{"compound": "Ag5CrF8", "space_group": "P21/c", "method": "r2SCAN", "remark": "the magnetic order is undecided", "magnetic moment per formula unit [μB]": 3.00}
{"compound": "H4P3O2Cl7", "space_group": "P1", "method": "r²SCAN+D4", "magnetic moment per formula unit [μB]": 0.00}
{"compound": "BaAl2ZrO6", "space_group": "P-1", "method": "r2SCAN", "magnetic moment per formula unit [μB]": 0.00}
{"compound": "Sc2AlGe2", "space_group": "C2/m", "method": "r2SCAN", "magnetic moment per formula unit [μB]": 0.00}
{"compound": "SrErIr4", "space_group": "F-43m", "method": "r2SCAN", "remark": "another spin order may be lower", "magnetic moment per formula unit [μB]": 2.89}
{"compound": "Zr2GeO6", "space_group": "Pbcn", "method": "r2SCAN", "magnetic moment per formula unit [μB]": 0.00}
{"compound": "In2TeSe2", "space_group": "I41md", "method": "r2SCAN", "magnetic moment per formula unit [μB]": 0.00}
{"compound": "MgBeTe2", "space_group": "I-42d", "method": "HSE06", "magnetic moment per formula unit [μB]": 0.00}
{"compound": "Ni2PtPd", "space_group": "P4/mmm", "method": "PBE", "magnetic moment per formula unit [μB]": 2.20}
{"compound": "Zr2As", "space_group": "C2/m", "method": "r2SCAN", "magnetic moment per formula unit [μB]": 0.00}
{"compound": "Fe4CoPd2Cu", "space_group": "P4/mmm", "method": "r2SCAN", "remark": "another spin order may be lower", "magnetic moment per formula unit [μB]": 13.95}
{"compound": "Sr2Bi2NiMnGe2O12", "space_group": "Cc", "method": "r2SCAN", "magnetic moment per formula unit [μB]": 5.0}
{"compound": "Be35FeSe36", "space_group": "P1", "method": "r2SCAN", "magnetic moment per formula unit [μB]": 0.00}
{"compound": "Cu5AlO3S", "space_group": "P-1", "method": "r²SCAN+rVV10", "magnetic moment per formula unit [μB]": 0.00}
{"compound": "Co2PtNi3", "space_group": "Amm2", "method": "PBEsol+SOC", "remark": "another spin order may be lower", "magnetic moment per formula unit [μB]": 5.76}
{"compound": "SrZn(CO3)2", "space_group": "P-4n2", "method": "LDA", "magnetic moment per formula unit [μB]": 0.00}
{"compound": "Ba3HfTi2N6", "space_group": "C2/m", "method": "r2SCAN", "magnetic moment per formula unit [μB]": 0.00}
{"compound": "La2ZnFeO6", "space_group": "R-3", "method": "r²SCAN+U", "magnetic moment per formula unit [μB]": 4.0}
{"compound": "CdTiO3", "space_group": "P63/mmc", "method": "HSEsol", "magnetic moment per formula unit [μB]": 0.00}
{"compound": "Pd5As3", "space_group": "C2/c", "method": "r²SCAN+rVV10", "magnetic moment per formula unit [μB]": 0.00}
{"compound": "Tl2CdGeTe4", "space_group": "I-42m", "method": "r²SCAN+rVV10", "magnetic moment per formula unit [μB]": 0.00}
{"compound": "GdRuO4", "space_group": "C2/c", "method": "r2SCAN", "magnetic moment per formula unit [μB]": 0.00}
{"compound": "LuNi5", "space_group": "P6/mmm", "method": "r2SCAN", "magnetic moment per formula unit [μB]": 1.96}
{"compound": "IrCoAl2", "space_group": "P4/mmm", "method": "vdW-DF", "magnetic moment per formula unit [μB]": 0.23}